Calculated properties

Compound  Space group  System  Functional  Remark  Defect formation energy E^f for a mid-gap Fermi level [eV]
lithium thallium titanium sulfide Li3TlTiS4  P-43m  Al_Ti, at the chemical potential limit most favorable to the defect  r2SCAN+rVV10 with HSE06 band edges  further charges may be stable  0.28
cubic Hf3N4  I-43d  S_N, assuming phase equilibrium with the bulk decomposition products  r2SCAN with HSE06 band edges  -  3.65
RbMoO3(IO3)  Pna21  O_i, assuming phase equilibrium with the bulk decomposition products  r2SCAN with HSE06 band edges  -  1.58
SiSe2  P21/c  N_Se, Wyckoff 4e, fractional coordinates (0.49, 0.19, 0.73), defect formation energy minimized over allowed chemical potentials  r2SCAN+rVV10 with HSE06 band edges  further charges may be stable  1.66